Calculated properties

Compound; Case; Method; Remark; Energy to exchange two nearby atoms [eV]
orthorhombic lanthanum disulfide; La/S site exchange, charge: 0; r²SCAN; ends as another defect, in which an exchanged atom lies far from the site that it was given; 6.12